Calculations on tetragonal palladium tin telluride (Pd14SnTe) [P4/mmm, no. 123] with r²SCAN yield a plasma frequency ωp of 3.55 eV, a square root of the mean-square Fermi velocity of 3.15 ×10⁵ m/s, a figure of merit ρ0λ of 14.1 ×10⁻¹⁶ Ω m², a lowest plasma frequency ωp of 3.42 eV, a highest plasma frequency ωp in any direction of 3.80 eV and a ρλ product along the best axis of 12.4 ×10⁻¹⁶ Ω m².